Computed values

* ZnTi<sub>6</sub>Ge<sub>3</sub> (Cmcm, #63): r²SCAN largest local spin moment inside an integration sphere 0.82 μB
* m-hafnium dioxide, H<sub>i</sub>-N<sub>O</sub>: r²SCAN (remark: the host may rearrange around N_O–H_i(+6); N_O–H_i(+6) may not be converged; the host may rearrange around N_O–H_i(+5); N_O–H_i(+5) may not be converged) charge-state transition level (6+/5+) referenced to the VBM -0.40 eV
* Dy<sub>2</sub>OS<sub>2</sub> (Pnma, #62), Mg<sub>Dy</sub> defect, multiplicity 4, Wyckoff letter c, fractional position 0.16, 0.25, 0.76: r²SCAN with HSE06 band edges (remark: further charges may be stable) PL FWHM (300 K, electron capture, initial charge 0) 0.53 eV
* Ag<sub>3</sub>Ni<sub>4</sub>Co (P4mm, #99), ε<sub>biax</sub> = +3% in the (100) plane: PBEsol+DMFT maximum long-time d-shell magnetic moment in the paramagnetic phase 1.587 μB, maximum short-time (τ = 0) d-shell moment 1.842 μB